Task: estimate the DFT (PBE) result for Na3BS3 (R-3c).
Answer: volume of the conventional unit cell (hexagonal axes) 909.7 Å³ and number of formula units Z 6

Q: What does DFT (PBEsol) give for PdSe (palladium(II) selenide) (Fm3̄m, No. 225)?
A: The unit-cell volume (8 atoms) is 140.9 Å³.

Q: What does r2SCAN meta-GGA give for Zr₃TiO₈ (I4/mmm, No. 139)?
A: The cell volume is 253.3 Å³, the number of formula units Z is 2 and the volume per atom is 10.55 Å³.

Q: What does r2SCAN meta-GGA give for In₂NiTe₄ (P3̄m1, No. 164)?
A: The cell volume V (7 atoms) is 228.3 Å³.

Q: What does r²SCAN+U give for Mg2InMoO6 (P1)?
A: The cell volume V (10 atoms) is 111.2 Å³.

Q: What does HISS give for HfTiVN3 (P3m1)?
A: The unit cell volume (Z = 1) is 60.41 Å³.

Task: estimate the r2SCAN meta-GGA result for Bi₄Na₁₁ (P4̄3m, No. 215).
Answer: unit cell volume 445.9 Å³ and number of atoms in the cell 15

Q: What does r²SCAN+D3(BJ) give for Ta₂PtS₄Se₂ (C2/m, No. 12)?
A: The cell volume (Z = 2) is 363.8 Å³.